Simulation summary

Task: estimate the r²SCAN result for Cd3AlB8 [P6/mmm].
Answer: ΔH_f 0.34 eV/atom

Task: estimate the MACE-MPA-0 (machine-learned potential) result for PtZn7Ag [Fmm2].
Answer: ΔH_f -0.16 eV/atom